Computed values

Formula  Space group  System  Theory  Remark  Result
CaF2(110) on an OsAl2(101) substrate  -  -  r2SCAN+rVV10 with HSE06 band edges  -  valence offset (film less substrate) -6.67 eV; conduction offset (film less substrate) 1.78 eV
monoclinic K2MnF5·H2O  P21/m, #11  -  r2SCAN+U  -  elastic constant (C44) 12.4 GPa; elastic constant (C55) 7.4 GPa; elastic constant (C66) 18.1 GPa; elastic constant (C15) 1.7 GPa; elastic constant (C25) 3.1 GPa; elastic constant (C35) 2.5 GPa
La2RhIn  Pnma  -  r2SCAN  -  field gradient Vzz (In) 7.21 ×10²¹ V/m²; field gradient's asymmetry (In) 0.32; quadrupole coupling size (In) 135 MHz; highest NQR line (In) 22.3 MHz
CuAu-type InGaAs2  -  pair made of Si incorporated on the Ga sublattice and a vacant As site, an ordered alloy  HSE06  -  transition level above valence band (+2/+1) 0.09 eV; transition level below conduction band (+2/+1) 0.53 eV; transition level above valence band (+1/0) 0.36 eV; transition level below conduction band (+1/0) 0.27 eV
K3Al2As3  P21/m  Mg on Al's site  r2SCAN+rVV10 with HSE06 band edges  further charges may be stable  emission width at 300 K (electron capture at charge 0) 0.34 eV
tetragonal manganese gallium tantalum oxide (MnGaTaO6)  P42nm, #102  at 300 K  r2SCAN+U  -  lattice thermal conductivity (a) 10 W/(m K); lattice thermal conductivity (b) 10 W/(m K); lattice thermal conductivity (c) 10 W/(m K)
hexagonal mercury phosphide (HgP2)  P63/mmc, #194  -  HSE06  doubtful: it relaxed to a cell whose proportions differ from the given one's by over 8%; without LO-TO splitting  top optical phonon 547 cm-1
tetragonal MgFePd6 intermetallic  P4/mmm, #123  -  r2SCAN  -  energy of formation -0.31 eV/atom